Computed values

Compound, Space group, Case, Functional, Result
Cu2CrS4, P-42m, +2% biaxial (001) strain at constant perpendicular cell length, SCAN0, calculated smallest direct gap 2.244 eV
Ca2MnAlSe5, Cmc21, -, r2SCAN meta-GGA, formation energy -1.47 eV per atom
Pd3VTe8, C2/m, -, r2SCAN+rVV10, volume 25.1 Å³ per atom
PrTbYb2S6, P21/m, at 600 K, r2SCAN+rVV10, frequency below which heat is carried in 100 nm grains (50%) 55 cm-1; frequency below which heat is carried in 100 nm grains (90%) 106 cm-1